Simulation summary

According to LDA, RbAgO2 (space group Cmcm) has a unit cell volume of 310.1 Å³ and a number of formula units Z of 4.
According to rVV10, Zr3WSSe7 (space group Pm) has a unit-cell volume of 292.1 Å³ and a number of formula units Z of 1.